r2SCAN+rVV10 with HSE06 band edges run on CdS [P63mc], Co_Cd, site 2a: 0 0 0 (remark: further charges may be stable) finished: N_unpaired (q = +1) = 4, N_unpaired (q = 0) = 3
r2SCAN+rVV10 with HSE06 band edges run on hexagonal GaN(11-20)/InN(10-10) finished: valence-band edge of GaN above that of InN = -0.70 eV, conduction-band edge of GaN above that of InN = 1.81 eV [experiment: the interface of GaN with InN: valence band offset 0.93 eV (InN's edge is the higher, film, InN grown on GaN, strained overlayer, in situ XPS); the interface of GaN with InN (wurtzite): conduction band offset 2.22 eV (in size, (0001) face)]
DFT (r2SCAN) run on YScTa2O8 [P2] finished: length of lattice vector a = 4.973 Å, b = 5.685 Å, c-axis length = 5.201 Å, density ρ = 7.055 g/cc, average nearest-neighbor distance = 1.968 Å, lattice parameter β (conventional cell) = 93.25 degrees
r2SCAN+rVV10 run on Fm-3m Al(100) on C2/m TiO(20-1) finished: work of separation (WoS) = 1.85 J/m^2, minimum distance across the interface d_min = 2.43 Å, V_CPD = 1.53 eV
PBEsol+U run on double perovskite Ba2NiWO6 finished: optical permittivity ε_opt = 5.04, ionic dielectric constant = 15.9, RI = 2.25, birefringence = 0.000, below-gap reflectance = 0.147, electronic polarizability = 17.8 Å³ per formula unit
DFT (r2SCAN) run on Ti2Ta2Pt [I4/mmm] finished: density of states at the Fermi energy = 0.81 per eV per atom
DFT (r2SCAN) run on ZnSnAsP [R3m] finished: energy above hull (E_hull) = 39 meV/atom, cohesive energy of the solid = 2.98 eV/atom, density ρ = 5.02 g/cc, spin-orbit-corrected formation energy per atom = -0.227 eV/atom
DFT (r2SCAN) run on KTlF3 [P-1] finished: me* (DOS) = 0.93 mₑ, Nc at 300 K = 2.3e+19 cm^-3, spacing of the two lowest CBs = 2.92 eV, hole mass = 1.7 mₑ, mdh* = 4.8 mₑ, NV (300 K) = 2.7e+20 cm^-3
hybrid DFT (HSE06) run on Si7C [P-43m] finished: atomic volume = 17.2 Å3/atom
r2SCAN+rVV10 run on La5P4Te [Immm] finished: density of states at the Fermi energy = 0.23 per eV per atom
DFT (r2SCAN) run on K2Cu2HfS4 [C2/m] finished: energy above hull (E_hull) = 0.0 meV/atom, cohesive energy of the solid = 4.36 eV/atom, density ρ = 4.59 g/cc, spin-orbit-corrected formation energy per atom = -1.282 eV/atom
DFT (r2SCAN) run on LaFeCo2 [R-3m] finished: zz component of the Co electric-field-gradient tensor in its principal axis system = 6.69 ×10²¹ V/m², ηQ(Co) = 0.00, absolute value of the nuclear quadrupole coupling constant of cobalt = 68.0 MHz, highest nuclear quadrupole resonance frequency of cobalt = 14.6 MHz
r2SCAN+rVV10 with HSE06 band edges run on Fd-3m SrPd2(111) on Fm-3m Rb2Se(111) (remark: this method failed a lab check: a barrier's change between two metals on one substrate) finished: electron injection barrier = 0.0389 eV, hole injection barrier = 2.59 eV
vdW-DF3-opt1 run on LaCuGe [P-6m2], +0.75% isotropic strain within the (0001) plane finished: D(E) averaged from about 0.2 eV below to about 0.2 eV above EF = 0.613 states/eV per atom, average Fermi velocity = 2.790 10⁵ m/s, strain energy = 0.995 meV/atom, average in-plane stress (tensile positive) = 1.373 GPa
r2SCAN with HSE06 band edges run on Ca3AsN [Pnma], C_As, under the most favorable growth conditions for the defect finished: defect formation energy at mid-gap = 2.42 eV
DFT (r2SCAN) run on BiZrSbO6 [P-31c] finished: electron effective mass = 0.52 mₑ